First-principles data

Within r2SCAN, LaAu₂ (P6/mmm) is found to have a ħω_max of 19 meV.
Zr₂GaGe₃ (Amm2) was studied in r2SCAN, where its ħω_max equals 32 meV.
Within r2SCAN, La₃Al (Pm3̄m) is found to have a ħω_max of 23 meV.
SrNi2Si (Pmmn) was studied in r2SCAN, where its ħω_max equals 49 meV.
AgSe2 (Pnnm) was studied in r2SCAN, where its ħω_max equals 36 meV.
L21 ScNi₂In was studied in r2SCAN, where its ħω_max equals 31 meV.
YbPdAl₂ (Cmcm) was studied in r2SCAN, where its ħω_max equals 40 meV.